Computed values

HSE06 hybrid DFT run on BaCa2I6 (No. 162) finished: calculated least direct gap = 4.95 eV
HSE06 hybrid DFT run on Cs4Pb3F10 (No. 7) finished: calculated least direct gap = 4.98 eV, calculated band gap with spin-orbit coupling = 4.02 eV